orthorhombic ScRbO2 (P212121, no. 19)
functional: r²SCAN
unit-cell volume: 301.3 Å³
number of formula units Z: 4

trigonal W2SnSe8 (P-3m1, no. 164)
functional: rev-vdW-DF2
unit-cell volume: 324.5 Å³
number of formula units Z: 1
volume per atom: 29.50 Å³

hexagonal Ca3AsP2 (P-62m, no. 189)
functional: r2SCAN+rVV10
unit-cell volume: 295.4 Å³
number of atoms in the cell: 12

Ni3In (Pm-3m)
functional: PET-OMat-S (machine-learned potential)
unit-cell volume (Z = 1): 51.99 Å³

PrIrSb (Pnma)
functional: r²SCAN
unit-cell volume (Z = 4): 274.0 Å³

orthorhombic In2STe2 (Imm2, no. 44)
functional: SCAN+rVV10
unit-cell volume: 325.7 Å³
number of atoms in the cell: 10

rhombohedral Al2FeLaO6 (R32, no. 155)
functional: MACE-MPA-0 (machine-learned potential)
remark: not the ground state
unit-cell volume (hexagonal axes): 315.0 Å³
number of formula units Z: 3
volume per atom: 10.50 Å³

trigonal Pb3S2Te (P-3m1, no. 164)
functional: r²SCAN
unit-cell volume: 350.4 Å³
number of atoms in the cell: 12